{"formula": "RuCo3Sc4", "sg": "P4/mmm, #123", "xc": "r2SCAN+DMFT at 600 K with a fixed double counting", "daylight transmittance of a metal's 10 nm film by DMFT [%]": 32, "paramagnet's gap in DMFT's optics [eV]": 0.0, "weight of the conductivity under 0.5 eV by DMFT, as a share of the bands' [%]": 92, "absorption coefficient at 5000 nm by DMFT [per μm]": 37.1, "reflectance at 5000 nm by DMFT [%]": 90, "solar absorptance of a flat surface by DMFT [%]": 43.1}